r²SCAN + spin-orbit coupling run on monoclinic Cs3Rb2InBr6 (space group C2/m, No. 12) finished: valence spin splitting = 0.00 meV, valence spin splitting coefficient α = 0.00 eV Å, conduction spin splitting = 0.00 meV, conduction spin splitting coefficient α = 0.00 eV Å
r²SCAN + spin-orbit coupling run on monoclinic C11H8F7N2O3PS (space group Pc, No. 7) finished: valence spin splitting = 0.00 meV, conduction spin splitting = 0.00 meV
r²SCAN + spin-orbit coupling run on 1T-platinum disulphide finished: valence spin splitting = 0.00 meV, valence spin splitting coefficient α = 0.00 eV Å, conduction spin splitting = 0.00 meV, conduction spin splitting coefficient α = 0.00 eV Å
r²SCAN + spin-orbit coupling run on C7H3ClN4 (space group P21/c) finished: valence spin splitting = 0.00 meV, valence spin splitting coefficient α = 0.00 eV Å, conduction spin splitting = 0.00 meV, conduction spin splitting coefficient α = 0.00 eV Å
r²SCAN + spin-orbit coupling run on hexagonal FrAcO2 (space group P6_3/mmc, No. 194) finished: valence spin splitting = 0.00 meV, valence spin splitting coefficient α = 0.00 eV Å, conduction spin splitting = 0.00 meV, conduction spin splitting coefficient α = 0.00 eV Å
r²SCAN + spin-orbit coupling run on monoclinic C6N4S2Cl2 (space group P2_1/c, No. 14) finished: valence spin splitting = 0.00 meV, valence spin splitting coefficient α = 0.00 eV Å, conduction spin splitting = 0.00 meV, conduction spin splitting coefficient α = 0.00 eV Å
r²SCAN + spin-orbit coupling run on monoclinic In(SeH)Se (space group Pc, No. 7) finished: valence spin splitting = 5 meV, valence spin splitting coefficient α = 0.17 eV Å, conduction spin splitting = 6 meV, conduction spin splitting coefficient α = 0.35 eV Å
r²SCAN + spin-orbit coupling run on triclinic C11H12O6 (space group P-1, No. 2) finished: valence spin splitting = 0.00 meV, valence spin splitting coefficient α = 0.00 eV Å, conduction spin splitting = 0.00 meV, conduction spin splitting coefficient α = 0.00 eV Å
r²SCAN + spin-orbit coupling run on triclinic C16H20N6O8Zn (space group P-1, No. 2) finished: valence spin splitting = 0.00 meV, valence spin splitting coefficient α = 0.00 eV Å, conduction spin splitting = 0.00 meV, conduction spin splitting coefficient α = 0.00 eV Å
r²SCAN + spin-orbit coupling run on orthorhombic YAlTe3 (space group Ama2, No. 40) finished: valence spin splitting = 2 meV, valence spin splitting coefficient α = 0.10 eV Å, conduction spin splitting = 0.00 meV, conduction spin splitting coefficient α = 0.24 eV Å
r²SCAN + spin-orbit coupling run on Tl2CeSe2Cl2 (space group I4/mmm) finished: valence spin splitting = 0.00 meV, valence spin splitting coefficient α = 0.00 eV Å, conduction spin splitting = 0.00 meV, conduction spin splitting coefficient α = 0.00 eV Å
r²SCAN + spin-orbit coupling run on triclinic Ti4SnO10 (space group P-1, No. 2) finished: valence spin splitting = 0.00 meV, valence spin splitting coefficient α = 0.00 eV Å, conduction spin splitting = 0.00 meV, conduction spin splitting coefficient α = 0.00 eV Å